DFT results

Formula, Space group, Functional, Result
Li₂CaSi, #216, PBEsol, cell volume 308.7 Å³; number of formula units Z 4
tetragonal TiIr, -, MACE-MPA-0 (machine-learned potential), cell volume 29.82 Å³; number of atoms in the cell 2; volume per atom 14.91 Å³
ZnGeO₃, #12, PBEsol, cell volume (20 atoms) 223.2 Å³
Ru₂NbIn, #225, r2SCAN, cell volume (16 atoms) 254.9 Å³; volume per atom 15.93 Å³
ZnNi₃, #139, PET-OMat-S (machine-learned potential), cell volume (Z = 2) 90.74 Å³
CsCl-type RuSi, #221, vdW-DF-cx, cell volume (Z = 1) 25.07 Å³
corundum-type Ti2O3, R-3c, PBEsol, "cell volume (hexagonal axes, Z = 6) 306.1 Å³"
CsNa2LiF4, Cmcm, r2SCAN, cell volume 475.2 Å³; number of formula units Z 4
TaRe₄C₃, #187, r2SCAN, cell volume 91.84 Å³; number of atoms in the cell 8; volume per atom 11.48 Å³
CaTiN2, P4/nmm, r2SCAN, cell volume (8 atoms) 107.5 Å³; volume per atom 13.44 Å³
Ba₂ZnBiSb, #46, PET-OMAD-S (machine-learned potential), cell volume 711.8 Å³; number of atoms in the cell 20
Ti₃GaAl₂, #65, HSE06, cell volume (Z = 2) 189.9 Å³; volume per atom 15.82 Å³
InBN₂, #156, SevenNet-0 (machine-learned potential), cell volume 43.03 Å³; number of formula units Z 1
HfTiN, #10, SevenNet-l3i5 (machine-learned potential), cell volume (6 atoms) 85.46 Å³
Pt₅Ni₄, #139, MEAM (force field), cell volume 239.2 Å³; number of formula units Z 2
hexagonal ZnSe, -, LDA, cell volume 85.79 Å³; number of formula units Z 2; volume per atom 21.45 Å³
Mg₃Si₂, #127, r²SCAN+SOC, cell volume 190.4 Å³; number of formula units Z 2
Lu3BiMo2O12, P21/c, r²SCAN+U, cell volume (Z = 4) 888.5 Å³; volume per atom 12.34 Å³
CsInBr2, R-3m, PET-MAD-S 1.6 (machine-learned potential), cell volume (hexagonal axes) 501.1 Å³; number of atoms in the cell 12
SnSi4, R-3m, LDA, cell volume (hexagonal axes) 658.8 Å³; number of atoms in the cell 30; volume per atom 21.96 Å³
CsIrTaO₆, #74, r2SCAN, cell volume 553.0 Å³; number of atoms in the cell 36
ordered LiSrGa₀.₇₅Al₀.₂₅N₂, #2, r2SCAN, cell volume 518.4 Å³; number of atoms in the cell 40
RuNiAl2, P4/mmm, LAK, cell volume 51.78 Å³; number of atoms in the cell 4
In3GaNAs3, Amm2, HSE06, cell volume 377.0 Å³; number of formula units Z 2
Sc₄CoRh₂Pd, #166, r2SCAN, "cell volume (hexagonal axes, Z = 3) 401.3 Å³"
sigma-Ta2Al, P42/mnm, BEEF-vdW, cell volume 516.0 Å³; number of formula units Z 10
VMo2O6, P42/mnm, r²SCAN+U, cell volume 197.5 Å³; number of atoms in the cell 18
CsTmS₂, #166, r²SCAN+rVV10, cell volume (hexagonal axes) 332.4 Å³; number of formula units Z 3; volume per atom 27.70 Å³
Zr₂TaC₂N, #164, PBEsol, cell volume 70.81 Å³; number of atoms in the cell 6
Ag2Al, P21/m, PET-OMat-S (machine-learned potential), cell volume 102.1 Å³; number of atoms in the cell 6
SbAsS₃, #62, r²SCAN+rVV10, cell volume 473.2 Å³; number of formula units Z 4; volume per atom 23.66 Å³
MoSeTe, #164, rVV10, cell volume 142.8 Å³; number of formula units Z 2; volume per atom 23.80 Å³